{"compound": "Pd2B", "space_group": "I4/mcm", "method": "MACE-MPA-0 (machine-learned potential)", "unit cell volume [Å³]": 145.6, "number of atoms in the cell": 12}
{"compound": "X2-yttrium monosilicate", "space_group": "C2/c", "method": "HSEsol", "unit cell volume [Å³]": 837.8, "number of formula units Z": 8, "volume per atom [Å³]": 13.09}
{"compound": "Ge2Se5", "space_group": "P2_1/c", "method": "r2SCAN+rVV10", "unit cell volume (Z = 4) [Å³]": 815.4}
{"compound": "NiAuIn4", "space_group": "P4/mmm", "method": "r2SCAN+rVV10", "unit cell volume [Å³]": 126.8, "number of formula units Z": 1}
{"compound": "NiPt5Fe2", "space_group": "I4/mmm", "method": "PET-OMat-S (machine-learned potential)", "unit cell volume [Å³]": 229.2, "number of atoms in the cell": 16}
{"compound": "BiO2", "space_group": "C2/c", "method": "BEEF-vdW", "unit cell volume (24 atoms) [Å³]": 364.3}
{"compound": "Rb2CdGeTe4", "space_group": "I-42m", "method": "HSE", "unit cell volume [Å³]": 588.1, "number of formula units Z": 2}
{"compound": "In4Hf3PbTe4", "space_group": "Pm", "method": "rVV10", "unit cell volume (12 atoms) [Å³]": 360.2}